DFT results

NaSrCd2GeBi (space group P3m1, trigonal) was studied in r2SCAN+rVV10, where its volume of the unit cell equals 157.9 Å³ and its number of formula units Z equals 1.

Cs6WO4TeF2 (space group F-43m) was studied in r2SCAN+rVV10, where its unit cell volume equals 1712 Å³, its number of formula units Z equals 4 and its volume per atom equals 30.58 Å³.